DFT-r2SCAN gives TiWSn<sub>2</sub> (P2<sub>1</sub>/m) an atomic volume of 20.4 Å³ per atom.